Computed values

At the r2SCAN level, HfMnS₅Sr₂ in Cmc2₁ (T = 600 K) shows a median group speed of heat-carrying modes in the direction of best heat conduction of 1.5 km s⁻¹ and a median τ of heat-carrying phonons along the κ_max direction of 2.1 ps.